Simulation summary

Q: What does r2SCAN, for the best-conducting or the mean polarisation give for tetragonal Sr2CoOsO6 (I4/m, no. 87)?
A: The energy of the lowest plasmon for the best-conducting or the mean polarisation is 1.16 eV.